ScMoC2 (P6_3/mmc)
functional: r²SCAN
net moment: 0.00 μB/formula unit

CaMnAsBr (Pmm2)
functional: r²SCAN
remark: not the ground state
net moment: 5.00 μB/formula unit

alpha-AgVO3 (C2/c)
functional: GGA-PBEsol
net moment: 0.00 μB/formula unit

SmPd5As (P4/mmm)
functional: GGA-PBE
remark: 4f moments left out
net moment: 0.00 μB/formula unit

TiNbSi3Sb (Cmcm)
functional: r²SCAN
net moment: 0.00 μB/formula unit

Ti7TaO16 (P-42m)
functional: r²SCAN
net moment: 0.00 μB/formula unit

Co4InSe4 (Cmmm)
functional: r²SCAN
net moment: 0.00 μB/formula unit

USn (Pm-3m)
functional: PBEsol+SOC
remark: another spin order may be lower
net moment: 2.88 μB/formula unit

LiSnAsTe (Pca21)
functional: r²SCAN
net moment: 0.00 μB/formula unit

Fe6Al9Ge (P4/nmm)
functional: r²SCAN
net moment: 0.00 μB/formula unit

U3O8(OH)2 (P-1)
functional: r²SCAN
net moment: 0.00 μB/formula unit

Cr4Tc2NiAl2B6 (Cmmm)
functional: GGA-PBEsol
net moment: 0.00 μB/formula unit

VNbFe4 (F-43m)
functional: PBEsol+SOC
remark: doubtful
net moment: 4.46 μB/formula unit

La2ErAg (I4/mmm)
functional: GGA-PBEsol
remark: another spin order may be lower
net moment: 2.36 μB/formula unit

L12 Ni3Co
functional: HSE
net moment: 4.18 μB/formula unit

Ra4Sn4O11 (Amm2)
functional: r²SCAN
net moment: 0.00 μB/formula unit